Formula, Space group, Method, Result
Mg-Zr-Pt-Ag compound MgZrPtAg, F-43m, DFT-LDA, unit-cell volume 275.1 Å³; number of atoms in the cell 16; volume per atom 17.20 Å³
In2Ga3BP6, Pmm2, GFN1-xTB (tight binding), unit-cell volume (12 atoms) 259.5 Å³; volume per atom 21.63 Å³
Mg2SnGeN4, Pmn2_1, PET-OMat-S+D3(BJ) (machine-learned potential), unit-cell volume (16 atoms) 204.8 Å³
silver selenide (Ag2Se), F-43m, DFT (PBE), unit-cell volume 6231 Å³; number of formula units Z 20